Simulation summary

formula & symmetry & method & remark & magnetic moment per formula unit [μB] \\
\hline
rhombohedral GePr2Rh3 & No. 166 & r2SCAN+rVV10 & 4f moments left out & 0.00 \\